Simulation summary

r2SCAN meta-GGA predicts that Cd2SnGeP3As (space group P1) has a cell volume V of 197.2 Å³ and a number of formula units Z of 1. r2SCAN meta-GGA gives MgZn₃SSe₃ (space group No. 6) a cell volume V of 363.5 Å³ and a number of atoms in the cell of 16. optB86b-vdW predicts that PtGeTe₃ (space group No. 160) has a cell volume V (hexagonal axes, 15 atoms) of 391.5 Å³. r2SCAN meta-GGA gives La₆Pb₂CN (space group No. 225) a cell volume V (Z = 4) of 1114 Å³.